DFT results

| Compound | Space group | Case | Theory | Result |
|---|---|---|---|---|
| Gd8W7Mo5O48 | P1 | - | HSE06, on the structure from r2SCAN | electronic permittivity 2.55 |
| NiAgAu2 | No. 123 | - | r2SCAN | states at the Fermi level 0.29 per eV per atom |
| Sr3Ir2Ga2 | No. 57 | - | r2SCAN | volume 24.8 Å³/atom |
| Fe7Zn | No. 139 | - | r2SCAN | net magnetic moment 2.27 μB/atom |
| CaLa2GeO | No. 123 | - | SevenNet-l3i5 (machine-learned potential) | volume 24.0 Å³/atom |
| Cd2GaSbS2 | No. 36 | - | r2SCAN+rVV10 | volume 26.1 Å³/atom |
| InTa2AsSe2 | P-6m2 | - | r2SCAN+rVV10 | formation energy -0.73 eV/atom |
| Cd0.625Zn0.375GeP2 | No. 122 | disordered solid solution | r2SCAN | mean nearest neighbour distances (Cd–P) 2.54 Å; mean nearest neighbour distances (Zn–P) 2.40 Å |